Simulation summary

According to PBEsol, NaBiS2 [R-3m, No. 166] has a volume of the conventional unit cell (hexagonal axes, Z = 3) of 281.4 Å³.

According to SCAN, cubic perovskite CsHgF3 has a volume of the conventional unit cell of 96.14 Å³ and a number of formula units Z of 1.

At the r2SCAN level, BiScHf2O8 [P2, No. 3] shows a volume of the conventional unit cell (Z = 1) of 148.9 Å³.

According to GAM, MgCuZnCdSe4 [I-4, No. 82] has a volume of the conventional unit cell of 426.3 Å³, a number of atoms in the cell of 16 and a volume per atom of 26.64 Å³.

At the r²SCAN+U level, Fr2TiF5 [Pmmm, No. 47] shows a volume of the conventional unit cell of 189.4 Å³ and a number of atoms in the cell of 8.

At the r2SCAN level, Ba3Lu2O6 [I4/mmm, No. 139] shows a volume of the conventional unit cell of 395.8 Å³ and a number of atoms in the cell of 22.

According to r2SCAN, hexagonal WSi2 has a volume of the conventional unit cell (Z = 3) of 119.7 Å³.

According to r2SCAN, ScHfC2 [P4/nmm, No. 129] has a volume of the conventional unit cell (8 atoms) of 100.9 Å³ and a volume per atom of 12.61 Å³.

According to MACE-MPA-0 (machine-learned potential), LiCuH2 [P4/mmm, No. 123] has a volume of the conventional unit cell of 33.29 Å³, a number of atoms in the cell of 4 and a volume per atom of 8.322 Å³.

According to r²SCAN+rVV10, HeAlF3 [Pm-3m, No. 221] has a volume of the conventional unit cell (Z = 1) of 46.90 Å³.

At the r²SCAN+rVV10 level, NaS2 [P2/c, No. 13] shows a volume of the conventional unit cell of 295.6 Å³ and a number of atoms in the cell of 12.

According to r2SCAN, Ca2Ga(CN2)2N [P21] has a volume of the conventional unit cell of 1086 Å³ and a number of atoms in the cell of 80.

At the r²SCAN+D4 level, Na4AuIBrCl [P2/m] shows a volume of the conventional unit cell of 213.8 Å³ and a number of atoms in the cell of 8.

At the PBEsol level, Sr2PbRuO6 [P4/mmm, No. 123] shows a volume of the conventional unit cell of 138.1 Å³, a number of formula units Z of 1 and a volume per atom of 13.81 Å³.

At the HSE06 level, CsNaTe [P4/nmm] shows a volume of the conventional unit cell (6 atoms) of 244.1 Å³.

At the r²SCAN+rVV10 level, NbPTe3Se [Cmmm] shows a volume of the conventional unit cell of 652.3 Å³, a number of atoms in the cell of 24 and a volume per atom of 27.18 Å³.